[r²SCAN+rVV10] cadmium tin arsenide [P-4m2], (101) face, top layer CdSn, then 2 As: work function = 4.6 eV
[r²SCAN] YZr2N [Cmmm], (041) face: work function = 2.7 eV
[r²SCAN] Bi2Cu2O2TeS [P4mm], (102) surface, ending in Cu over O and S: work function = 3.8 eV
[r²SCAN] SmAgAs2 [P4/nmm], (001) surface, ending in Sm over As: work function = 3.0 eV